First-principles data

[r²SCAN] Ba-Mg-Sn compound BaMg₂Sn₂ [P4/nmm]: interband ε2 (3 eV) = 18, interband ε2 (5 eV) = 5.0
[r²SCAN] lanthanum indium tin germanide (LaInSnGe) [Pmmm]: interband ε2 (0.5 eV) = 78, interband ε2 (0.75 eV) = 48, interband ε2 (1 eV) = 38, interband ε2 (1.25 eV) = 33, interband ε2 (1.5 eV) = 26, interband ε2 (2 eV) = 18
[r2SCAN+U] MnV(PO₄)₂F₂ [P1̄], T = 300 K: lattice thermal conductivity = 6.3 W/(m K), isotopically pure lattice thermal conductivity = 6.3 W/(m K), lattice thermal conductivity in 100 nm grains = 4.7 W/(m K), lattice thermal diffusivity = 2.7 mm²/s, isochoric heat capacity = 2.33 MJ/(m³ K), heat capacity weighted anharmonic linewidth percent of frequency = 1.8
[r²SCAN] Ba₃Bi₂TeO₉ [P3̄c1]: static dielectric constant = 34